Formula	Symmetry	Method	Remark	Result
Sc3Ag3ReSe8	R-3m, rhombohedral	HSE06	another spin order may be lower	net magnetic moment per formula unit 3.0 μB
Sr2PI	R-3m, rhombohedral	r2SCAN	-	net magnetic moment 0.00 μB/formula unit
Mn4FeCo7Si4	P-43m, cubic	r2SCAN	-	net magnetic moment 19.00 μB/formula unit
BiZr2F11	Pba2, orthorhombic	BEEF-vdW	-	magnetic moment 0.00 μB/formula unit
Ni2BeAl	P4/mmm, tetragonal	r2SCAN	the magnetic order is undecided	total magnetic moment 0.23 μB/formula unit
orthoferrite SmFeO3	Pnma	r2SCAN0	in its own antiferromagnetic order; 4f moments left out	magnetic moment 0.00 μB/formula unit
inverse Heusler Mn2RuSi	-	PBEsol	doubtful; other calculations of this phase find no net moment	total magnetic moment 2.01 μB/formula unit
TlBiO2	Pm, monoclinic	rev-vdW-DF2	-	total spin moment 0.00 μB per formula unit